rubidium potassium sodium arsenide RbK3Na2As2 (P3m1, No. 156), uniaxial [11-20] strain of -2% by TPSS => computed lowest direct band-gap energy E_dir 0.239 eV
K2CdSiTe4 (I-42m, No. 121), +3.6% shear deformation between [110] and [001] by HSE06 => computed lowest direct band-gap energy E_dir 1.881 eV
Ag2CdGeS3Te (Cm, No. 8) by HSE06 => computed lowest direct band-gap energy E_dir 1.227 eV
Cs2K2Cd2Te3Se (C2, No. 5) by DD-RSH-CAM => computed lowest direct band-gap energy E_dir 1.958 eV
lithium cadmium iodide LiCdI3 (C2/m, No. 12) by HSE06+D3(BJ) => computed lowest direct band-gap energy E_dir 3.556 eV
strontium yttrium vanadium oxide Sr2YVO6 (P2_1/c, No. 14), external pressure of 8 GPa by GLLB-SC => computed lowest direct band-gap energy E_dir 3.389 eV
ordered BaSe0.25Te0.75 (Pmmm, No. 47) by HISS+SOC => computed lowest direct band-gap energy E_dir 2.321 eV
C6H11NO5 (P1, No. 1), uniaxial [010] strain of +0.5% by LDA => computed lowest direct band-gap energy E_dir 4.718 eV